Q: What does r²SCAN+rVV10 with HSE06 band edges give for the H interstitial in ordered Mg$_{0.5}$Zn$_{0.5}$Se [Pmn2$_1$] (defect formation energy minimized over growth conditions)?
A: The defect formation energy of the +1 charge state for E$_F$ at the valence band edge is 0.57 eV, the defect formation energy of the 0 charge state for E$_F$ at the valence band edge is 2.71 eV and the defect formation energy of the -1 charge state for E$_F$ at the valence band edge is 3.79 eV.

Q: What does r²SCAN+rVV10 with HSE06 band edges give for Pd vacancy in PdSeO3 [P21/m] (in equilibrium with the phases into which the crystal would decompose) (remark: further charges may be stable)?
A: The defect formation energy of the -1 charge state for E$_F$ at the valence band edge is 3.51 eV and the defect formation energy of the -2 charge state for E$_F$ at the valence band edge is 4.60 eV.

Q: What does r²SCAN with HSE06 band edges give for a Ti-site vacancy in In$_2$TiO$_5$ [Pnma] (defect formation energy minimized over growth conditions)?
A: The defect formation energy of the +4 charge state for E$_F$ at the valence band edge is 0.76 eV, the defect formation energy of the +3 charge state for E$_F$ at the valence band edge is 1.44 eV, the defect formation energy of the +1 charge state for E$_F$ at the valence band edge is 4.44 eV, the defect formation energy of the 0 charge state for E$_F$ at the valence band edge is 6.30 eV, the defect formation energy of the -1 charge state for E$_F$ at the valence band edge is 8.32 eV and the defect formation energy of the -4 charge state for E$_F$ at the valence band edge is 15.74 eV.

Q: What does r²SCAN+rVV10 with HSE06 band edges give for a Mg-site vacancy in Ba$_2$MgBi$_2$ [Cmc2$_1$] (defect formation energy minimized over growth conditions) (remark: further charges may be stable)?
A: The defect formation energy of the -1 charge state for E$_F$ at the valence band edge is 1.85 eV and the defect formation energy of the -2 charge state for E$_F$ at the valence band edge is 2.01 eV.

Task: estimate the r²SCAN with HSE06 band edges result for C on the O site in Y$_2$Si$_2$O$_7$ [P2$_1$/m] (site 2e, (x, y, z) = (0.99, 0.25, 0.34), μ limit with the lowest defect E$_{form}$) (remark: further charges may be stable).
Answer: defect formation energy of the -2 charge state for E$_F$ at the valence band edge 12.43 eV

Q: What does r²SCAN+rVV10 with HSE06 band edges give for a Te antisite on the S site in Ga$_2$TeS$_2$ [I4$_1$md] (defect formation energy minimized over growth conditions)?
A: The defect formation energy of the +2 charge state for E$_F$ at the valence band edge is 0.92 eV, the defect formation energy of the +1 charge state for E$_F$ at the valence band edge is 0.39 eV, the defect formation energy of the 0 charge state for E$_F$ at the valence band edge is 0.26 eV, the defect formation energy of the -1 charge state for E$_F$ at the valence band edge is 3.24 eV and the defect formation energy of the -2 charge state for E$_F$ at the valence band edge is 5.63 eV.

Task: estimate the r²SCAN with HSE06 band edges result for Cl on the S site in CoSbS$_3$ [Pnma] (4c site (0.18, 0.25, 0.49), most favorable growth conditions for this defect).
Answer: defect formation energy of the +1 charge state for E$_F$ at the valence band edge 0.10 eV and defect formation energy of the 0 charge state for E$_F$ at the valence band edge 1.15 eV

Task: estimate the r²SCAN with HSE06 band edges result for the H interstitial in β-GaAlO$_3$ (defect formation energy minimized over growth conditions) (remark: further charges may be stable).
Answer: defect formation energy of the +1 charge state for E$_F$ at the valence band edge -1.93 eV and defect formation energy of the -1 charge state for E$_F$ at the valence band edge 6.52 eV

Task: estimate the r²SCAN+rVV10 with HSE06 band edges result for As on the Sb site in Ca$_5$Ga$_2$Sb$_6$ [Pbam] (lattice site 4h, frac. coords 0.16 0.09 0.5, in the growth limit where the defect forms most readily).
Answer: defect formation energy of the 0 charge state for E$_F$ at the valence band edge 0.03 eV

Task: estimate the r²SCAN with HSE06 band edges result for the Li interstitial in LaHPo [P$\bar{6}$m2] (defect formation energy minimized over growth conditions).
Answer: defect formation energy of the +1 charge state for E$_F$ at the valence band edge -1.76 eV and defect formation energy of the 0 charge state for E$_F$ at the valence band edge 0.45 eV

Q: What does r²SCAN+rVV10 with HSE06 band edges give for Mg on Nd's site in TlNdS2 [R-3m] (in the growth that favours it most)?
A: The defect formation energy of the +1 charge state for E$_F$ at the valence band edge is 1.64 eV, the defect formation energy of the 0 charge state for E$_F$ at the valence band edge is 1.03 eV and the defect formation energy of the -1 charge state for E$_F$ at the valence band edge is 1.04 eV.

Q: What does r²SCAN with HSE06 band edges give for a Ba-site vacancy in BaY$_4$Si$_5$O$_{17}$ [P2$_1$/m] (defect formation energy minimized over growth conditions)?
A: The defect formation energy of the +2 charge state for E$_F$ at the valence band edge is 2.35 eV, the defect formation energy of the +1 charge state for E$_F$ at the valence band edge is 3.36 eV, the defect formation energy of the 0 charge state for E$_F$ at the valence band edge is 4.59 eV, the defect formation energy of the -1 charge state for E$_F$ at the valence band edge is 4.91 eV and the defect formation energy of the -2 charge state for E$_F$ at the valence band edge is 6.96 eV.

Task: estimate the r²SCAN with HSE06 band edges result for P on the C site in LiB$_{13}$C$_2$ [Imma] (defect formation energy minimized over growth conditions).
Answer: defect formation energy of the +1 charge state for E$_F$ at the valence band edge 2.35 eV, defect formation energy of the 0 charge state for E$_F$ at the valence band edge 3.81 eV and defect formation energy of the -1 charge state for E$_F$ at the valence band edge 5.50 eV

Task: estimate the r²SCAN+rVV10 with HSE06 band edges result for interstitial Te in ordered ZnTe$_{0.5}$Se$_{0.5}$ [Cm] (defect formation energy minimized over growth conditions).
Answer: defect formation energy of the +2 charge state for E$_F$ at the valence band edge 2.22 eV and defect formation energy of the +1 charge state for E$_F$ at the valence band edge 2.58 eV

Q: What does r²SCAN with HSE06 band edges give for V vacancy in scheelite-type YVO4 [I41/a] (in the growth that favours it most)?
A: The defect formation energy of the +2 charge state for E$_F$ at the valence band edge is 2.19 eV, the defect formation energy of the +1 charge state for E$_F$ at the valence band edge is 3.81 eV, the defect formation energy of the 0 charge state for E$_F$ at the valence band edge is 5.99 eV, the defect formation energy of the -1 charge state for E$_F$ at the valence band edge is 8.48 eV and the defect formation energy of the -2 charge state for E$_F$ at the valence band edge is 10.97 eV.

Q: What does r²SCAN+rVV10 with HSE06 band edges give for Cl on O's site in C14H8Cu2N6O [C2/c] (in equilibrium with the phases into which the crystal would decompose)?
A: The defect formation energy of the 0 charge state for E$_F$ at the valence band edge is 4.03 eV.